- Na3Au5S4 (Ccc2), temperature: 300: Boltzmann equation in the hybrid HSE06 mean phonon thermal conductivity at 300 K from Boltzmann transport with the HSE06 hybrid functional 0.73 W/(m·K), lattice contribution to the thermal conductivity at 300 K, minimized over direction (Boltzmann equation, HSE06 hybrid functional) 0.51 W/(m·K), κ_L,max/κ_L,min at 300 K (HSE06, BTE) 1.73, mean phonon Γ/ω (HSE06, 300 K) 4.2 %, relative coherence contribution to the lattice thermal conductivity at 300 K (HSE06) 22 %